First-principles data

r2SCAN gives Mg3Ga7 (C2/m) a volume of the conventional unit cell of 359.6 Å³, a number of formula units Z of 2 and a volume per atom of 17.98 Å³.
HSE06 gives VAu3 (P4/nmm) a volume of the conventional unit cell (8 atoms) of 132.4 Å³ and a volume per atom of 16.55 Å³.